Simulation summary

NiSi2(111)/Ca4As2O(001) stack by r2SCAN+rVV10 with HSE06 band edges (remark: this method failed a lab check: a barrier's change between two metals on one substrate) → electron barrier 0.79 eV, hole barrier 1.07 eV
In(101)–monolayer WS2 interface by r2SCAN+rVV10 with HSE06 band edges (remark: this method failed a lab check: a barrier's change between two contacts, against spectra) → electron barrier 0.306 eV, hole barrier 1.76 eV
TiSi2(021) (Cmcm)/GaP(110) stack by r2SCAN+rVV10 with HSE06 band edges (remark: this method failed a lab check: a barrier's change between two metals on one substrate) → electron barrier 1.08 eV, hole barrier 1.13 eV
Al3Sc(111) on top of ZrO2-terminated BaZrO3(001) by r2SCAN+rVV10 with HSE06 band edges → electron barrier 0.95 eV
InAs(110)/IrSn2 interface by r2SCAN with HSE06 band edges (remark: this method failed its lab check) → electron barrier -0.31 eV, hole barrier 0.56 eV
Pd3S(110)/YScO3(100) stack by r2SCAN+rVV10 with HSE06 band edges (remark: this method failed a lab check: a barrier's change between two metals on one substrate) → electron barrier 3.52 eV, hole barrier 2.78 eV
Si(110)/Lu3Si5 interface, with Sn segregated at the interface by r2SCAN with HSE06 band edges (remark: this method failed its lab check) → electron barrier 0.67 eV, hole barrier 0.44 eV
Os(0001)/AlInAs2(100) [zincblende (110)] stack, fit 2 by r2SCAN+rVV10 with HSE06 band edges (remark: this method failed a lab check: a barrier's change between two metals on one substrate) → electron barrier 0.850 eV, hole barrier 0.548 eV
InAlAs2(001)/WSi2 interface by r2SCAN with HSE06 band edges (remark: this method failed a lab check: a barrier's change between two contacts on one III–V crystal; this method failed a lab check: a barrier's change between two nitrides or other such compounds on Si or Ge) → electron barrier 0.691 eV, hole barrier 0.669 eV
Gd3Si5 on Si(110), with segregated Ca by r2SCAN with HSE06 band edges (remark: this method failed its lab check; 4f levels left out) → electron barrier 0.41 eV, hole barrier 0.71 eV
Cu(100)/Sr3SiO5(100) stack by r2SCAN+rVV10 with HSE06 band edges (remark: this method failed a lab check: a barrier's change between two metals on one substrate) → electron barrier 3.18 eV, hole barrier 2.43 eV
Cu3Al(001)/MoSe2(0001) stack by r2SCAN+rVV10 with HSE06 band edges (remark: this method failed a lab check: a barrier's change between two metals on one substrate) → electron barrier 0.56 eV, hole barrier 0.84 eV
monolayer phosphorene on Pt3Sn(111) by r2SCAN+rVV10 with HSE06 band edges (remark: the sheet didn't stay whole; this method failed a lab check: a barrier's change between two contacts, against spectra) → electron barrier 0.46 eV, hole barrier 1.058 eV
3C-SiC(001)/Nb interface by r2SCAN with HSE06 band edges (remark: this method failed its lab check) → electron barrier 0.35 eV, hole barrier 1.87 eV
CoSn(10-10)/SrTiO3(110) stack by r2SCAN+rVV10 with HSE06 band edges (remark: this method failed a lab check: a barrier's change between two metals on one substrate) → electron barrier 0.17 eV, hole barrier 3.17 eV
GaN(0001)/V3Ir interface by r2SCAN with HSE06 band edges (remark: this method failed its lab check) → electron barrier 1.11 eV, hole barrier 2.04 eV
Pt2B(0001)/GaAs(111)B stack by r2SCAN+rVV10 with HSE06 band edges (remark: this method failed a lab check: a barrier's change between two metals on one substrate) → electron barrier 0.91 eV, hole barrier 0.39 eV